Simulation summary

Within r2SCAN with HSE06 band edges, a vacancy on the silicon sublattice (V_Si) in Ba3Ca2Si2N6 in C2/c is found to have a zero-phonon line (ZPL) for hole capture at q = +1 of 1.52 eV, a relaxation energy E_rel (hole capture, initial charge +1) of 0.49 eV, a mean phonon energy Eph for capture of a hole by the +1 charge state of 58 meV, a Huang–Rhys factor S (lower bound, hole capture, q = +1) of 8.4, a classical barrier ΔEb for non-radiative hole capture in the +1 charge state of 0.54 eV and a photoluminescence peak energy for radiative recombination of a valence-band hole with the defect in charge state +1 of 1.03 eV.

The molybdenum self-interstitial (Mo_i) in powellite (calcium molybdate) was studied in r2SCAN with HSE06 band edges (remark: further charges may be stable), where its ZPL position for electron capture by a center of charge +3 equals 2.83 eV, its reorganization energy for electron capture by the q = +3 defect equals 0.94 eV, its average phonon energy ⟨ħω⟩ for electron trapping at a defect of charge +3 equals 49 meV, its lower bound on the Huang–Rhys factor S for electron capture in charge state +3 equals 19.2, its classical barrier for nonradiative electron capture in the +3 charge state equals 0.95 eV and its free-to-bound emission peak (radiative electron capture, initial q = +3) equals 1.89 eV.

Within r2SCAN+rVV10 with HSE06 band edges, a vacancy on the platinum sublattice (V_Pt) in PtP2S6 in C2 (remark: further charges may be stable) is found to have a zero-phonon line (ZPL) for hole capture at q = -2 of 1.26 eV, a relaxation energy E_rel (hole capture, initial charge -2) of 0.09 eV, a photoluminescence peak energy for radiative recombination of a valence-band hole with the defect in charge state -2 of 1.17 eV and a full width at half maximum of the emission band at room temperature for hole capture at charge -2 of 0.16 eV.

Within r2SCAN with HSE06 band edges, antisite indium on the sulfur sublattice (In_S) in calcium indium sulfide in Cccm (8l site at (0.21, 0.93, 0)) (remark: further charges may be stable) is found to have a ZPL position for electron capture by a center of charge +3 of 1.85 eV, a reorganization energy for electron capture by the q = +3 defect of 0.49 eV, an average phonon energy ⟨ħω⟩ for electron trapping at a defect of charge +3 of 21 meV, a lower bound on the Huang–Rhys factor S for electron capture in charge state +3 of 24.0, a classical barrier for nonradiative electron capture in the +3 charge state of 0.94 eV and a free-to-bound emission peak (radiative electron capture, initial q = +3) of 1.36 eV.

Interstitial N in wurtzite AlN in P63mc was studied in hybrid DFT (HSE06), where its ZPL position for electron capture by a center of charge 0 equals 2.86 eV, its reorganization energy for electron capture by the q = 0 defect equals 1.21 eV, its free-to-bound emission peak (radiative electron capture, initial q = 0) equals 1.65 eV and its 300 K emission peak width (FWHM) for capture of a CBM electron by the 0 charge state equals 0.81 eV.

Within r2SCAN with HSE06 band edges, antisite zinc on the barium sublattice (Zn_Ba) in barium zinc fluoride in Cmc21 is found to have a zero-phonon line (ZPL) for hole capture at q = -2 of 5.64 eV, a relaxation energy E_rel (hole capture, initial charge -2) of 2.09 eV, a mean phonon energy Eph for capture of a hole by the -2 charge state of 24 meV, a Huang–Rhys factor S (lower bound, hole capture, q = -2) of 86.7, a classical barrier ΔEb for non-radiative hole capture in the -2 charge state of 1.51 eV and a photoluminescence peak energy for radiative recombination of a valence-band hole with the defect in charge state -2 of 3.55 eV.

A cobalt atom occupying a copper lattice site (Co_Cu) in Cu3Ga3Te4Se2 in C2 (multiplicity 4, Wyckoff letter c, fractional position 0.13, 0.51, 0.38) was studied in r2SCAN+rVV10 with HSE06 band edges (remark: further charges may be stable), where its ZPL position for electron capture by a center of charge +1 equals 0.87 eV, its reorganization energy for electron capture by the q = +1 defect equals 0.14 eV, its average phonon energy ⟨ħω⟩ for electron trapping at a defect of charge +1 equals 17 meV, its lower bound on the Huang–Rhys factor S for electron capture in charge state +1 equals 7.8, its classical barrier for nonradiative electron capture in the +1 charge state equals 1.00 eV and its free-to-bound emission peak (radiative electron capture, initial q = +1) equals 0.74 eV.

S on Zn's site in 6H-ZnS in P63mc (site 2a at 0 0 0) was studied in DD-RSH-CAM, where its zero-phonon line (ZPL) for hole capture at q = -1 equals 2.61 eV, its relaxation energy E_rel (hole capture, initial charge -1) equals 1.22 eV, its mean phonon energy Eph for capture of a hole by the -1 charge state equals 25 meV, its Huang–Rhys factor S (lower bound, hole capture, q = -1) equals 49.9, its classical barrier ΔEb for non-radiative hole capture in the -1 charge state equals 0.39 eV and its photoluminescence peak energy for radiative recombination of a valence-band hole with the defect in charge state -1 equals 1.38 eV.

Within r2SCAN with HSE06 band edges, a vacancy on the oxygen sublattice (V_O) in ordered Ba0.5Ca0.5CO3 in P21/m (Wyckoff 4f, x = 0.35, y = 0.54, z = 0.11) is found to have a ZPL position for electron capture by a center of charge +1 of 4.37 eV, a reorganization energy for electron capture by the q = +1 defect of 1.82 eV, an average phonon energy ⟨ħω⟩ for electron trapping at a defect of charge +1 of 104 meV, a classical barrier for nonradiative electron capture in the +1 charge state of 0.89 eV, a free-to-bound emission peak (radiative electron capture, initial q = +1) of 2.55 eV and a 300 K emission peak width (FWHM) for capture of a CBM electron by the +1 charge state of 1.04 eV.

A sulfur atom occupying an oxygen lattice site (S_O) in Sr3O(CO4) in I4/mcm (16l site at (0.12, 0.62, 0.33)) was studied in r2SCAN with HSE06 band edges, where its zero-phonon line (ZPL) for hole capture at q = -2 equals 5.13 eV, its relaxation energy E_rel (hole capture, initial charge -2) equals 1.68 eV, its mean phonon energy Eph for capture of a hole by the -2 charge state equals 88 meV, its classical barrier ΔEb for non-radiative hole capture in the -2 charge state equals 1.78 eV, its photoluminescence peak energy for radiative recombination of a valence-band hole with the defect in charge state -2 equals 3.46 eV and its full width at half maximum of the emission band at room temperature for hole capture at charge -2 equals 0.94 eV.

Within r2SCAN with HSE06 band edges, Bi on Zn's site in ZnInGaO4 in R3m (remark: further charges may be stable) is found to have a ZPL position for electron capture by a center of charge +2 of 1.87 eV, a reorganization energy for electron capture by the q = +2 defect of 0.69 eV, an average phonon energy ⟨ħω⟩ for electron trapping at a defect of charge +2 of 65 meV, a lower bound on the Huang–Rhys factor S for electron capture in charge state +2 of 10.6, a classical barrier for nonradiative electron capture in the +2 charge state of 0.50 eV and a free-to-bound emission peak (radiative electron capture, initial q = +2) of 1.18 eV.

The oxygen self-interstitial (O_i) in Ruddlesden–Popper Ba3Sn2O7 was studied in r2SCAN with HSE06 band edges (remark: further charges may be stable), where its ZPL position for electron capture by a center of charge +1 equals 2.55 eV, its reorganization energy for electron capture by the q = +1 defect equals 0.90 eV, its average phonon energy ⟨ħω⟩ for electron trapping at a defect of charge +1 equals 94 meV, its lower bound on the Huang–Rhys factor S for electron capture in charge state +1 equals 9.6, its classical barrier for nonradiative electron capture in the +1 charge state equals 0.76 eV and its free-to-bound emission peak (radiative electron capture, initial q = +1) equals 1.65 eV.

A vacancy on the oxygen sublattice (V_O) in ordered Hf0.5Ti0.5O2 in P-1 (Wyckoff position 2i (0.29, 0.04, 0.38)) was studied in hybrid DFT (HSE06) (remark: further charges may be stable), where its zero-phonon line (ZPL) for hole capture at q = +1 equals 3.50 eV, its relaxation energy E_rel (hole capture, initial charge +1) equals 1.13 eV, its mean phonon energy Eph for capture of a hole by the +1 charge state equals 65 meV, its Huang–Rhys factor S (lower bound, hole capture, q = +1) equals 17.4, its classical barrier ΔEb for non-radiative hole capture in the +1 charge state equals 1.25 eV and its photoluminescence peak energy for radiative recombination of a valence-band hole with the defect in charge state +1 equals 2.37 eV.

A vacancy on the hafnium sublattice (V_Hf) in Er2HfS5 in Pnma was studied in r2SCAN with HSE06 band edges (remark: further charges may be stable), where its zero-phonon line (ZPL) for hole capture at q = -4 equals 1.31 eV, its relaxation energy E_rel (hole capture, initial charge -4) equals 0.23 eV, its mean phonon energy Eph for capture of a hole by the -4 charge state equals 22 meV, its Huang–Rhys factor S (lower bound, hole capture, q = -4) equals 10.5, its classical barrier ΔEb for non-radiative hole capture in the -4 charge state equals 1.24 eV and its photoluminescence peak energy for radiative recombination of a valence-band hole with the defect in charge state -4 equals 1.07 eV.

Within r2SCAN with HSE06 band edges, a lithium atom occupying a strontium lattice site (Li_Sr) in strontium thiocyanate in C2/c (remark: further charges may be stable) is found to have a ZPL position for electron capture by a center of charge 0 of 3.69 eV, a reorganization energy for electron capture by the q = 0 defect of 0.96 eV, a free-to-bound emission peak (radiative electron capture, initial q = 0) of 2.74 eV and a 300 K emission peak width (FWHM) for capture of a CBM electron by the 0 charge state of 0.60 eV.

Within r2SCAN with HSE06 band edges, a magnesium atom occupying a lanthanum lattice site (Mg_La) in lanthanum oxyselenide in P-3m1 (remark: further charges may be stable) is found to have a ZPL position for electron capture by a center of charge 0 of 2.82 eV, a reorganization energy for electron capture by the q = 0 defect of 0.45 eV, an average phonon energy ⟨ħω⟩ for electron trapping at a defect of charge 0 of 30 meV, a lower bound on the Huang–Rhys factor S for electron capture in charge state 0 of 15.3, a classical barrier for nonradiative electron capture in the 0 charge state of 3.09 eV and a free-to-bound emission peak (radiative electron capture, initial q = 0) of 2.37 eV.

Within r2SCAN with HSE06 band edges, an indium atom occupying a silicon lattice site (In_Si) in beta-silicon nitride (remark: further charges may be stable) is found to have a ZPL position for electron capture by a center of charge 0 of 4.72 eV, a reorganization energy for electron capture by the q = 0 defect of 0.78 eV, an average phonon energy ⟨ħω⟩ for electron trapping at a defect of charge 0 of 88 meV, a lower bound on the Huang–Rhys factor S for electron capture in charge state 0 of 8.8, a classical barrier for nonradiative electron capture in the 0 charge state of 5.00 eV and a free-to-bound emission peak (radiative electron capture, initial q = 0) of 3.94 eV.

Within DD-RSH-CAM, a tantalum atom occupying a barium lattice site (Ta_Ba) in tetragonal perovskite BTO (remark: By its imaginary polar vibration the perfect crystal would distort at 0 K, and these numbers are for the undistorted form) is found to have a zero-phonon line (ZPL) for hole capture at q = +2 of 3.29 eV, a mean phonon energy Eph for capture of a hole by the +2 charge state of 87 meV and a full width at half maximum of the emission band at room temperature for hole capture at charge +2 of 0.78 eV.

Zr vacancy in Sr4Zr3TiO12 in P-1 (site 1b at 0 0 0.5) was studied in r2SCAN with HSE06 band edges (remark: further charges may be stable), where its ZPL position for electron capture by a center of charge 0 equals 2.70 eV and its classical barrier for nonradiative electron capture in the 0 charge state equals 0.02 eV.

Se vacancy in Y2TeSe2 in Immm was studied in r2SCAN+rVV10 with HSE06 band edges (remark: further charges may be stable), where its zero-phonon line (ZPL) for hole capture at q = +1 equals 1.25 eV, its relaxation energy E_rel (hole capture, initial charge +1) equals 0.67 eV, its mean phonon energy Eph for capture of a hole by the +1 charge state equals 17 meV, its Huang–Rhys factor S (lower bound, hole capture, q = +1) equals 38.2, its classical barrier ΔEb for non-radiative hole capture in the +1 charge state equals 0.13 eV and its photoluminescence peak energy for radiative recombination of a valence-band hole with the defect in charge state +1 equals 0.58 eV.

Within r2SCAN with HSE06 band edges, a copper atom occupying a magnesium lattice site (Cu_Mg) in beta-magnesium pyrophosphate is found to have a zero-phonon line (ZPL) for hole capture at q = -1 of 4.08 eV, a relaxation energy E_rel (hole capture, initial charge -1) of 1.24 eV, a mean phonon energy Eph for capture of a hole by the -1 charge state of 77 meV, a Huang–Rhys factor S (lower bound, hole capture, q = -1) of 16.0, a classical barrier ΔEb for non-radiative hole capture in the -1 charge state of 1.63 eV and a photoluminescence peak energy for radiative recombination of a valence-band hole with the defect in charge state -1 of 2.84 eV.

A magnesium atom occupying a gallium lattice site (Mg_Ga) in strontium lanthanum gallate in I4mm was studied in r2SCAN with HSE06 band edges (remark: further charges may be stable), where its ZPL position for electron capture by a center of charge 0 equals 3.89 eV, its reorganization energy for electron capture by the q = 0 defect equals 0.85 eV, its average phonon energy ⟨ħω⟩ for electron trapping at a defect of charge 0 equals 46 meV, its lower bound on the Huang–Rhys factor S for electron capture in charge state 0 equals 18.4, its classical barrier for nonradiative electron capture in the 0 charge state equals 2.71 eV and its free-to-bound emission peak (radiative electron capture, initial q = 0) equals 3.04 eV.

Within r2SCAN with HSE06 band edges, interstitial O in La2Pd2O5 in P42/m (remark: further charges may be stable) is found to have a zero-phonon line (ZPL) for hole capture at q = -1 of 1.83 eV, a relaxation energy E_rel (hole capture, initial charge -1) of 0.56 eV, a mean phonon energy Eph for capture of a hole by the -1 charge state of 55 meV, a Huang–Rhys factor S (lower bound, hole capture, q = -1) of 10.2, a classical barrier ΔEb for non-radiative hole capture in the -1 charge state of 0.72 eV and a photoluminescence peak energy for radiative recombination of a valence-band hole with the defect in charge state -1 of 1.27 eV.

A vacancy on the oxygen sublattice (V_O) in La3AlO6 in Cmc21 (site 8b, x/a = 0.16, y/b = 0.01, z/c = 0.27) was studied in r2SCAN with HSE06 band edges, where its zero-phonon line (ZPL) for hole capture at q = +1 equals 3.43 eV, its relaxation energy E_rel (hole capture, initial charge +1) equals 0.90 eV, its mean phonon energy Eph for capture of a hole by the +1 charge state equals 45 meV, its Huang–Rhys factor S (lower bound, hole capture, q = +1) equals 20.2, its classical barrier ΔEb for non-radiative hole capture in the +1 charge state equals 1.78 eV and its photoluminescence peak energy for radiative recombination of a valence-band hole with the defect in charge state +1 equals 2.53 eV.